Compound  Symmetry  Case  Functional  Remark  Result
CuHg2BS4  I-4  electrons  r2SCAN + SOC  The undoped crystal's own electrons and holes change the coefficient by 10 μV/K or more up to 10¹⁸ per cm³ at 600 K and up to 10¹⁹ at 900 K, and the second set's often at heavier doping and lower temperature too. Those values hang on the gap, and on giving electrons and holes the same relaxation time. r2SCAN usually makes a gap too narrow. HSE06 gives these bands a gap of 1.27 eV  highest power factor over relaxation time (300 K) 6.6 ×10¹⁰ W/(m K² s); highest power factor over relaxation time (600 K) 18 ×10¹⁰ W/(m K² s); highest power factor over relaxation time (900 K) 31 ×10¹⁰ W/(m K² s)
Sr7H12Br2  P-6  negative charge carriers (e⁻)  HSE06 + SOC  -  highest power factor over relaxation time (300 K) 8.0 ×10¹⁰ W/(m K² s); highest power factor over relaxation time (600 K) 24 ×10¹⁰ W/(m K² s); highest power factor over relaxation time (900 K) 33 ×10¹⁰ W/(m K² s)
Ag2HgSnTe2S2  C2  holes  HSE06 + SOC  -  highest power factor over relaxation time (300 K) 12 ×10¹⁰ W/(m K² s); highest power factor over relaxation time (600 K) 32 ×10¹⁰ W/(m K² s); highest power factor over relaxation time (900 K) 49 ×10¹⁰ W/(m K² s)
strontium cyanate  R3c  holes  HSE06 + SOC  -  highest power factor over relaxation time (300 K) 22 ×10¹⁰ W/(m K² s); highest power factor over relaxation time (600 K) 17 ×10¹⁰ W/(m K² s); highest power factor over relaxation time (900 K) 17 ×10¹⁰ W/(m K² s)
NaCaSiO3(OH)  P2_1  negative charge carriers (e⁻)  HSE06 + SOC  -  highest power factor over relaxation time (300 K) 2.8 ×10¹⁰ W/(m K² s); highest power factor over relaxation time (600 K) 8.0 ×10¹⁰ W/(m K² s); highest power factor over relaxation time (900 K) 14 ×10¹⁰ W/(m K² s)
Al4CON2  I-42m  negative charge carriers (e⁻)  r2SCAN + SOC  -  highest power factor over relaxation time (with a coefficient of at least 100 microvolt per K, 600 K) 7.5 ×10¹⁰ W/(m K² s); highest power factor over relaxation time (with a coefficient of at least 100 microvolt per K, 900 K) 16 ×10¹⁰ W/(m K² s)
α-iodic acid  -  negative charge carriers (e⁻)  HSE06 + SOC  -  highest power factor over relaxation time (300 K) 4.7 ×10¹⁰ W/(m K² s); highest power factor over relaxation time (600 K) 13 ×10¹⁰ W/(m K² s); highest power factor over relaxation time (900 K) 23 ×10¹⁰ W/(m K² s)
Hg2CdSe3  Cc  negative charge carriers (e⁻)  r2SCAN + SOC  The undoped crystal's own electrons and holes change the coefficient by 10 μV/K or more up to 10¹⁸ per cm³ at 300 K, up to 10¹⁸ at 600 K and up to 10¹⁹ at 900 K, and the second set's often at heavier doping and lower temperature too. Those values hang on the gap, and on giving electrons and holes the same relaxation time. r2SCAN can close a real gap  highest power factor over relaxation time (300 K) 0.57 ×10¹⁰ W/(m K² s); highest power factor over relaxation time (600 K) 1.9 ×10¹⁰ W/(m K² s); highest power factor over relaxation time (900 K) 4.0 ×10¹⁰ W/(m K² s)
Bi2Te2S  P21/m  electrons  r2SCAN + SOC  The undoped crystal's own electrons and holes change the coefficient by 10 μV/K or more up to 10¹⁹ per cm³ at 300 K, up to 10²⁰ at 600 K and up to 10²⁰ at 900 K, and the second set's often at heavier doping and lower temperature too. Those values hang on the gap, and on giving electrons and holes the same relaxation time. r2SCAN usually makes a gap too narrow. HSE06 gives these bands a gap of 0.18 eV  highest power factor over relaxation time (300 K) 23 ×10¹⁰ W/(m K² s); highest power factor over relaxation time (600 K) 48 ×10¹⁰ W/(m K² s); highest power factor over relaxation time (900 K) 62 ×10¹⁰ W/(m K² s)
Na4BeAlSi4O12Cl  I-4  negative charge carriers (e⁻)  HSE06 + SOC  -  highest power factor over relaxation time (300 K) 3.0 ×10¹⁰ W/(m K² s); highest power factor over relaxation time (600 K) 8.3 ×10¹⁰ W/(m K² s); highest power factor over relaxation time (900 K) 15 ×10¹⁰ W/(m K² s)
Mg2SeS  P-4m2  negative charge carriers (e⁻)  r2SCAN + SOC  -  highest power factor over relaxation time (with a coefficient of at least 100 microvolt per K, 300 K) 2.1 ×10¹⁰ W/(m K² s); highest power factor over relaxation time (with a coefficient of at least 100 microvolt per K, 600 K) 6.7 ×10¹⁰ W/(m K² s); highest power factor over relaxation time (with a coefficient of at least 100 microvolt per K, 900 K) 19 ×10¹⁰ W/(m K² s)
LiSi2N3  Cmc2_1  holes  r2SCAN + SOC  -  highest power factor over relaxation time (300 K) 20 ×10¹⁰ W/(m K² s); highest power factor over relaxation time (600 K) 44 ×10¹⁰ W/(m K² s); highest power factor over relaxation time (900 K) 61 ×10¹⁰ W/(m K² s)
Mg(BF4)F  C2/c  negative charge carriers (e⁻)  HSE06 + SOC  -  highest power factor over relaxation time (300 K) 3.3 ×10¹⁰ W/(m K² s); highest power factor over relaxation time (600 K) 9.3 ×10¹⁰ W/(m K² s); highest power factor over relaxation time (900 K) 17 ×10¹⁰ W/(m K² s)
CdIn2GeN4  I-42m  holes  HSE06 + SOC  -  highest power factor over relaxation time (300 K) 38 ×10¹⁰ W/(m K² s); highest power factor over relaxation time (600 K) 70 ×10¹⁰ W/(m K² s); highest power factor over relaxation time (900 K) 81 ×10¹⁰ W/(m K² s)
thallium(I) acetylacetonate  Iba2  negative charge carriers (e⁻)  r2SCAN + SOC  -  highest power factor over relaxation time (300 K) 6.0 ×10¹⁰ W/(m K² s); highest power factor over relaxation time (600 K) 12 ×10¹⁰ W/(m K² s); highest power factor over relaxation time (900 K) 14 ×10¹⁰ W/(m K² s)
SrCaO2  I4_1/amd  negative charge carriers (e⁻)  r2SCAN + SOC  -  highest power factor over relaxation time (with a coefficient of at least 100 microvolt per K, 300 K) 10 ×10¹⁰ W/(m K² s)
AgInP2Se6  P-31c  negative charge carriers (e⁻)  r2SCAN + SOC  The undoped crystal's own electrons and holes change the coefficient by 10 μV/K or more up to 10¹⁸ per cm³ at 900 K, and the second set's often at heavier doping and lower temperature too. Those values hang on the gap, and on giving electrons and holes the same relaxation time. r2SCAN usually makes a gap too narrow. HSE06 gives these bands a gap of 1.42 eV  highest power factor over relaxation time (300 K) 2.5 ×10¹⁰ W/(m K² s); highest power factor over relaxation time (600 K) 7.6 ×10¹⁰ W/(m K² s); highest power factor over relaxation time (900 K) 12 ×10¹⁰ W/(m K² s)
Cd2TeSe  P-4m2  holes  r2SCAN + SOC  The undoped crystal's own electrons and holes change the coefficient by 10 μV/K or more up to 10¹⁸ per cm³ at 900 K, and the second set's often at heavier doping and lower temperature too. Those values hang on the gap, and on giving electrons and holes the same relaxation time. r2SCAN usually makes a gap too narrow. HSE06 gives these bands a gap of 1.11 eV  highest power factor over relaxation time (300 K) 5.8 ×10¹⁰ W/(m K² s); highest power factor over relaxation time (600 K) 18 ×10¹⁰ W/(m K² s); highest power factor over relaxation time (900 K) 39 ×10¹⁰ W/(m K² s)
ε-Bi2O3  Pccn  electrons  r2SCAN + SOC  -  highest power factor over relaxation time (600 K) 14 ×10¹⁰ W/(m K² s); highest power factor over relaxation time (900 K) 24 ×10¹⁰ W/(m K² s)
strontium nitride iodide  R-3m  negative charge carriers (e⁻)  r2SCAN + SOC  -  highest power factor over relaxation time (300 K) 11 ×10¹⁰ W/(m K² s); highest power factor over relaxation time (600 K) 33 ×10¹⁰ W/(m K² s); highest power factor over relaxation time (900 K) 58 ×10¹⁰ W/(m K² s)
SrSnS2  Cm  negative charge carriers (e⁻)  r2SCAN + SOC  The undoped crystal's own electrons and holes change the coefficient by 10 μV/K or more up to 10¹⁸ per cm³ at 900 K, and the second set's often at heavier doping and lower temperature too. Those values hang on the gap, and on giving electrons and holes the same relaxation time. r2SCAN usually makes a gap too narrow. HSE06 gives these bands a gap of 0.82 eV  highest power factor over relaxation time (300 K) 5.3 ×10¹⁰ W/(m K² s); highest power factor over relaxation time (600 K) 14 ×10¹⁰ W/(m K² s); highest power factor over relaxation time (900 K) 32 ×10¹⁰ W/(m K² s)
RbLi2(NH2)3  Cmcm  negative charge carriers (e⁻)  r2SCAN + SOC  -  highest power factor over relaxation time (300 K) 2.9 ×10¹⁰ W/(m K² s); highest power factor over relaxation time (600 K) 8.0 ×10¹⁰ W/(m K² s); highest power factor over relaxation time (900 K) 14 ×10¹⁰ W/(m K² s)
Ag2SiSe3  P2_1/c  negative charge carriers (e⁻)  r2SCAN + SOC  -  highest power factor over relaxation time (with a coefficient of at least 100 microvolt per K, 900 K) 8.8 ×10¹⁰ W/(m K² s)
Ba2TeF2  I4/mmm  negative charge carriers (e⁻)  r2SCAN + SOC  -  highest power factor over relaxation time (300 K) 3.6 ×10¹⁰ W/(m K² s); highest power factor over relaxation time (600 K) 12 ×10¹⁰ W/(m K² s); highest power factor over relaxation time (900 K) 25 ×10¹⁰ W/(m K² s)
Cu3TaTeSe2S  Cm  holes  HSE06 + SOC  -  highest power factor over relaxation time (300 K) 5.7 ×10¹⁰ W/(m K² s); highest power factor over relaxation time (600 K) 19 ×10¹⁰ W/(m K² s); highest power factor over relaxation time (900 K) 34 ×10¹⁰ W/(m K² s)
BeZnSn2As4  I-4  holes  r2SCAN + SOC  The undoped crystal's own electrons and holes change the coefficient by 10 μV/K or more up to 10¹⁸ per cm³ at 900 K, and the second set's often at heavier doping and lower temperature too. Those values hang on the gap, and on giving electrons and holes the same relaxation time. r2SCAN usually makes a gap too narrow. HSE06 gives these bands a gap of 1.09 eV  highest power factor over relaxation time (with a coefficient of at least 100 microvolt per K, 300 K) 6.2 ×10¹⁰ W/(m K² s); highest power factor over relaxation time (with a coefficient of at least 100 microvolt per K, 600 K) 27 ×10¹⁰ W/(m K² s)
Hf2ZrN4  Cmcm  negative charge carriers (e⁻)  HSE06 + SOC  -  highest power factor over relaxation time (300 K) 5.3 ×10¹⁰ W/(m K² s); highest power factor over relaxation time (600 K) 13 ×10¹⁰ W/(m K² s); highest power factor over relaxation time (900 K) 21 ×10¹⁰ W/(m K² s)
hexagonal lanthanum(III) bromide  -  negative charge carriers (e⁻)  HSE06 + SOC  -  highest power factor over relaxation time (300 K) 4.0 ×10¹⁰ W/(m K² s); highest power factor over relaxation time (900 K) 20 ×10¹⁰ W/(m K² s)
Zr2Pd2InSb  I-42d  holes  HSE06 + SOC  -  highest power factor over relaxation time (300 K) 13 ×10¹⁰ W/(m K² s); highest power factor over relaxation time (600 K) 35 ×10¹⁰ W/(m K² s); highest power factor over relaxation time (900 K) 51 ×10¹⁰ W/(m K² s)
CaZnSi3O8  P-1  electrons  r2SCAN + SOC  -  highest power factor over relaxation time (300 K) 2.9 ×10¹⁰ W/(m K² s); highest power factor over relaxation time (600 K) 8.1 ×10¹⁰ W/(m K² s); highest power factor over relaxation time (900 K) 15 ×10¹⁰ W/(m K² s)
bismuth tetroxide  C2/c  holes  r2SCAN + SOC  -  highest power factor over relaxation time (300 K) 21 ×10¹⁰ W/(m K² s); highest power factor over relaxation time (600 K) 28 ×10¹⁰ W/(m K² s); highest power factor over relaxation time (900 K) 29 ×10¹⁰ W/(m K² s)
BaSn3Te4  Cmmm  holes  r2SCAN + SOC  The undoped crystal's own electrons and holes change the coefficient by 10 μV/K or more up to 10¹⁸ per cm³ at 600 K and up to 10¹⁹ at 900 K, and the second set's often at heavier doping and lower temperature too. Those values, of which some even have their sign reversed, hang on the gap, and on giving electrons and holes the same relaxation time. r2SCAN usually makes a gap too narrow. HSE06 gives these bands a gap of 0.41 eV  highest power factor over relaxation time (300 K) 24 ×10¹⁰ W/(m K² s); highest power factor over relaxation time (600 K) 52 ×10¹⁰ W/(m K² s); highest power factor over relaxation time (900 K) 67 ×10¹⁰ W/(m K² s)